- orthorhombic BaSrPb2O6 (Pmc21): r²SCAN+rVV10 total magnetic moment 0.00 μB per formula unit
- CdI2-type PtO2: vdW-DF3-opt2 total magnetic moment 0.00 μB per formula unit